First-principles data

omeiite (OsAs2) (space group Pnnm) | DFT (r2SCAN) | magnetic moment: 0.00 μB/formula unit
trigonal Br₆CaGe₂ (space group P3̄1m) | r2SCAN+rVV10 | magnetic moment: 0.00 μB/formula unit